Calculated properties

At the r2SCAN level, enargite-type Cu3PSe4 (evaluated at temperature T = 300 K) shows a lattice thermal conductivity of 3.0 W/(m K), an isotopically pure lattice thermal conductivity of 3.0 W/(m K), a lattice thermal conductivity in 100 nm grains of 1.5 W/(m K), a lattice thermal diffusivity of 1.6 mm²/s, an isochoric heat capacity of 1.90 MJ/(m³ K) and a heat capacity weighted anharmonic linewidth percent of frequency of 3.4.
At the r2SCAN+U level, Sr5Mn5O13 (P4/m) (at 600 K) shows a lattice thermal conductivity (a) of 2.1 W/(m K), a lattice thermal conductivity (b) of 2.1 W/(m K) and a lattice thermal conductivity (c) of 3.0 W/(m K).
According to r2SCAN+U, orthorhombic MnCaGeO4 (Pnma, orthorhombic) (evaluated at temperature T = 300 K) has a lattice thermal conductivity of 5.3 W/(m K), an isotopically pure lattice thermal conductivity of 5.4 W/(m K), a lattice thermal conductivity in 100 nm grains of 3.4 W/(m K), a lattice thermal diffusivity of 2.2 mm²/s, an isochoric heat capacity of 2.39 MJ/(m³ K) and a heat capacity weighted anharmonic linewidth percent of frequency of 2.5.
At the r2SCAN level, LiSr4Si4N8F (P4nc) (at 300 K) shows a lattice thermal conductivity (a) of 5.0 W/(m K), a lattice thermal conductivity (b) of 5.0 W/(m K) and a lattice thermal conductivity (c) of 6.9 W/(m K).
At the r2SCAN+U level, rosiaite-type MnSb2O6 (evaluated at temperature T = 600 K) shows a lattice thermal conductivity (a) of 5.9 W/(m K), a lattice thermal conductivity (b) of 5.9 W/(m K) and a lattice thermal conductivity (c) of 3.0 W/(m K).
At the r2SCAN level, Ba9Ge4O (I4/m) (at 300 K) shows a lattice thermal conductivity of 0.53 W/(m K), an isotopically pure lattice thermal conductivity of 0.53 W/(m K), a lattice thermal conductivity in 100 nm grains of 0.44 W/(m K), a lattice thermal diffusivity of 0.47 mm²/s, an isochoric heat capacity of 1.12 MJ/(m³ K) and a heat capacity weighted anharmonic linewidth percent of frequency of 5.9.
At the r2SCAN+U level, trigonal NiMgCaF6 (P-31c, trigonal) (evaluated at temperature T = 300 K) shows a lattice thermal conductivity of 7.3 W/(m K), an isotopically pure lattice thermal conductivity of 7.4 W/(m K), a lattice thermal conductivity in 100 nm grains of 5.3 W/(m K), a lattice thermal diffusivity of 2.7 mm²/s, an isochoric heat capacity of 2.76 MJ/(m³ K) and a heat capacity weighted anharmonic linewidth percent of frequency of 1.6.
According to r2SCAN, SrTiSi3O9 (P-6c2) (at 300 K) has a lattice thermal conductivity (a) of 2.5 W/(m K), a lattice thermal conductivity (b) of 2.5 W/(m K) and a lattice thermal conductivity (c) of 4.0 W/(m K).
According to r2SCAN+U, triclinic Nb2CoBaO8 (P-1, triclinic) (evaluated at temperature T = 300 K) has a lattice thermal conductivity (a) of 1.6 W/(m K), a lattice thermal conductivity (b) of 2.3 W/(m K) and a lattice thermal conductivity (c) of 1.4 W/(m K).
At the r2SCAN level, SrMgSn(PO4)2 (P-1) (at 300 K) shows a lattice thermal conductivity of 1.2 W/(m K), an isotopically pure lattice thermal conductivity of 1.2 W/(m K), a lattice thermal conductivity in 100 nm grains of 1.1 W/(m K), a lattice thermal diffusivity of 0.63 mm²/s, an isochoric heat capacity of 1.95 MJ/(m³ K) and a heat capacity weighted anharmonic linewidth percent of frequency of 4.1.
According to r2SCAN, monoclinic Fe2Se3 (C2/m, monoclinic) (evaluated at temperature T = 300 K) has a lattice thermal conductivity of 0.95 W/(m K), an isotopically pure lattice thermal conductivity of 0.95 W/(m K), a lattice thermal conductivity in 100 nm grains of 0.86 W/(m K), a lattice thermal diffusivity of 0.47 mm²/s, an isochoric heat capacity of 2.02 MJ/(m³ K) and a heat capacity weighted anharmonic linewidth percent of frequency of 6.2.
At the r2SCAN level, orthorhombic ordered Mg0.75Zn0.25O (Cmmm, orthorhombic) (evaluated at temperature T = 600 K) shows a lattice thermal conductivity (a) of 8.6 W/(m K), a lattice thermal conductivity (b) of 7.8 W/(m K) and a lattice thermal conductivity (c) of 10 W/(m K).